First-principles data

We ran r²SCAN+rVV10 shifted to the HSE06 gap on RbAgPS₃ [C2/m] and found that its refractive index in the long-wavelength limit is 2.21, its high-frequency dielectric constant ε∞ is 4.91, its index of refraction at 589 nm is 2.33, its birefringence Δn at long wavelengths is 0.053, its birefringence (λ = 589 nm) is 0.092 and its constringence is 13. When BiSnMoO₆ [P4₂nm] is calculated with r²SCAN+U, the VB effective density of states at 300 K is 3.7e+19 cm^-3, the separation of the two highest valence bands in the VBM spin channel is 0.89 eV and the depth of the opposite-spin valence-band top below the VBM is 0.63 eV. When ScInSe₂ [R3m] is calculated with r²SCAN + SOC (remark: The undoped crystal's own electrons and holes change the coefficient by 10 μV/K or more up to 10¹⁹ per cm³ at 300 K, up to 10¹⁹ at 600 K and up to 10²⁰ at 900 K, and the second set's often at heavier doping and lower temperature too. Those values, of which some even have their sign reversed, hang on the gap, and on giving electrons and holes the same relaxation time. r2SCAN usually makes a gap too narrow. HSE06 gives these bands a gap of 0.36 eV), the Seebeck coefficient at zero doping and 300 K with 1/τ(E) ∝ DOS(E) is 155 μV K⁻¹, the Seebeck coefficient at zero doping and 600 K with 1/τ(E) ∝ DOS(E) is 118 μV K⁻¹ and the Seebeck coefficient at zero doping and 900 K with 1/τ(E) ∝ DOS(E) is 104 μV K⁻¹. When FeVMoO₇ [P-1] is calculated with HSE06, the total magnetic moment per atom is 0.0 μ_B/atom. When alpha-Ga2O3 [R-3c] is calculated with r2SCAN, the highest phonon frequency ω_max is 708 cm-1, the highest long-wavelength LO phonon frequency ωLO is 705 cm-1, the average phonon frequency is 388 cm-1, the TD derived from the average phonon frequency is 744 K, the maximum phonon gap width Δω_max is 0 cm-1 and the E_ZPE is 72.1 meV atom⁻¹. Experiment gives Ga2O3 (C2/m) a Debye temperature of 738 K. We ran r2SCAN on YSc₂ZrN₄ [P2/m] and found that its volume per atom is 12 Å³/atom. When C11H12N2O2 [P21] is calculated with r²SCAN+rVV10, the mean Bader atomic volume of carbon is 9.2 Å3, the mean Bader atomic volume of hydrogen is 5.8 Å3, the mean Bader atomic volume of oxygen is 17.5 Å3 and the mean Bader atomic volume of nitrogen is 13.2 Å3. We ran HSE06 on the Ag₂BeSnSe₄(001) surface [I-42m] (outermost layer a half layer of Ag, subsurface 2 Se, from the bulk band edges) and found that its surface EA is 4.3 eV.